1. C3Si in P3m1: Tersoff (force field) cell volume V (4 atoms) 35.05 Å³